Cr3 Ni2 Rh6 in P-1; r2SCAN; magnetization M: 0.0 Bohr magnetons per atom
Mg1 Si1 Sr1 in Pnma; r2SCAN; magnetization M: 0.0 Bohr magnetons per atom
Ca7Y in Fm-3m; r2SCAN; magnetization M: 0.0 Bohr magnetons per atom
Sn2 U1 in Cmmm; PBEsol; magnetization M: 0.8 Bohr magnetons per atom